DFT results

* WSi₂/CdS (0001̄) Schottky junction: r²SCAN with HSE06 band edges (remark: this method failed a lab check: a barrier's change between two contacts on one III–V crystal; this method failed a lab check: a barrier's change between two nitrides or other such compounds on Si or Ge) Schottky barrier to the conduction band 0.27 eV, Schottky barrier to the valence band 1.89 eV
* LiBaScS₃ in Cmcm: r2SCAN meta-GGA Ba quadrupolar coupling magnitude 24.6 MHz, max. NQR freq. (Ba) 12.4 MHz, Vzz(Sc) 0.88 ×10²¹ V/m², (Vxx − Vyy)/Vzz at the Sc site 0.03, Sc quadrupolar coupling magnitude 4.68 MHz, max. NQR freq. (Sc) 1.00 MHz
* CaMg₂/GaN (0001) Schottky junction: r²SCAN with HSE06 band edges (remark: this method failed its lab check) Schottky barrier to the conduction band 0.74 eV, Schottky barrier to the valence band 2.42 eV
* NbW₆ in R3̄m: MACE-MPA-0 (machine-learned potential) polycrystalline shear modulus in the Voigt-Reuss-Hill approximation 139.7 GPa, polycrystalline Young's modulus (Hill) 370.1 GPa, elastic stiffness c11 531.8 GPa, elastic stiffness c12 256.0 GPa, elastic stiffness c13 270.5 GPa, elastic stiffness c33 508.7 GPa
* thomsenolite (NaCaAlF₆·H₂O): r2SCAN meta-GGA convex hull distance ΔE_hull 0.0 meV/atom, cohesive energy per atom 4.77 eV atom⁻¹, theoretical density 3.02 g/cm3; vs measured: density = 2.981 g/cm³ (thomsenolite, 298 K)
* Y2Cu2Ag in Cmmm: r2SCAN meta-GGA bulk modulus B 76 GPa
* BaPt₄In₆(001) surface in I4̄2m, 10.0-Å-thick slab: HSE06 hybrid DFT (remark: doubtful: it includes the strain energy of another functional's geometry) surface energy σ 1.10 J/m2
* BaYbI₄ in P2/m: HSE06 hybrid DFT theoretical monolayer energy gap 2.95 eV
* ScLiGa₂ in R3̄m, at the lattice parameters of ScCuGa₂: HSE06 hybrid DFT near-Fermi-level density of states (DOS, window half-width ≈ 0.2 eV) 0.289 states/eV per atom, avg. Fermi velocity vF 6.698 10⁵ m/s
* Sr₃CaIr₂O₉ in P2₁/c: r2SCAN meta-GGA Ir–O nearest-neighbor distance 1.91 Å, Ca–O nearest-neighbor distance 2.23 Å, Sr–O nearest-neighbor distance 2.50 Å
* Pd₃Au₂Bi in P3̄m1: r2SCAN meta-GGA lightness (L*) 79, a* coordinate in CIELAB color space -3, b* coordinate in CIELAB colour space 1, CIELAB chroma 3
* InAl₂N₃(010) surface in Cmc2₁: DFT-LDA surface energy σ 2.11 J/m2